Calculated properties

r2SCAN+rVV10 gives MgAl₂SiN₄ (Pnma) an average volume per atom of 10.5 A^3/atom.
r2SCAN+rVV10 gives a randomly mixed alloy of HgTe₁₋ₓSₓ (x = 0.514) (F4̄3m) an average volume per atom of 29.6 A^3/atom.
r2SCAN+rVV10 gives ZrRuRhZn (Pmmm) an average volume per atom of 15.0 A^3/atom.
DFT-r2SCAN predicts that Sm5Ni3C (Cmcm) has an average volume per atom of 21.8 A^3/atom.